{"formula": "ScPtCoIn", "sg": "F-43m, #216", "xc": "DFT (PBEsol)", "unit cell volume (Z = 4) [Å³]": 255.7}
{"formula": "BeGeAsP", "sg": "Cc, #9", "xc": "r2SCAN meta-GGA", "unit cell volume [Å³]": 297.3, "number of atoms in the cell": 16, "volume per atom [Å³]": 18.58}
{"formula": "CSi2", "sg": "I-4m2, #119", "xc": "GFN1-xTB (tight binding)", "unit cell volume (Z = 4) [Å³]": 171.5}
{"formula": "Ca2Ag3Ga", "sg": "Cm, #8", "xc": "r2SCAN meta-GGA", "unit cell volume [Å³]": 269.8, "number of atoms in the cell": 12}
{"formula": "WTiO4", "sg": "Imm2", "xc": "DFT (PBEsol)", "unit cell volume (12 atoms) [Å³]": 192.5}
{"formula": "W2Mo3S5Se5", "sg": "Cm, #8", "xc": "r2SCAN+D3(BJ)", "unit cell volume [Å³]": 577.5, "number of formula units Z": 2}
{"formula": "BaV2PbO6", "sg": "P4/mmm, #123", "xc": "r2SCAN meta-GGA", "unit cell volume [Å³]": 119.4, "number of formula units Z": 1}
{"formula": "Pt4Ag", "sg": "C2/m, #12", "xc": "PET-OMat-S (machine-learned potential)", "unit cell volume (Z = 2) [Å³]": 159.0}
{"formula": "MoCoSi", "sg": "P4/nmm", "xc": "HSE06 hybrid DFT", "unit cell volume (Z = 2) [Å³]": 73.96}
{"formula": "Pd2HfO6", "sg": "P-31m, #162", "xc": "r2SCAN meta-GGA", "unit cell volume [Å³]": 100.5, "number of formula units Z": 1}
{"formula": "hexagonal La2O3", "xc": "DFT (PBE)", "unit cell volume [Å³]": 83.01, "number of atoms in the cell": 5, "volume per atom [Å³]": 16.60}
{"formula": "Sn2Bi2Se5", "sg": "Cm, #8", "xc": "DFT (PBE)", "unit cell volume [Å³]": 550.1, "number of formula units Z": 2}
{"formula": "Li2In2Se3Te", "sg": "C2, #5", "xc": "DFT-LDA", "unit cell volume [Å³]": 419.5, "number of atoms in the cell": 16}
{"formula": "LaMn2Ga2", "sg": "I4/mmm, #139", "xc": "MACE-MPA-0 (machine-learned potential)", "remark": "not the ground state", "unit cell volume (Z = 2) [Å³]": 198.4}
{"formula": "Ta3NbAs4O4", "sg": "P1, #1", "xc": "HSE06 hybrid DFT", "unit cell volume (12 atoms) [Å³]": 184.7}
{"formula": "GaAl3AsPSb2", "sg": "Cm, #8", "xc": "DFT (PBEsol)", "unit cell volume [Å³]": 401.5, "number of formula units Z": 2}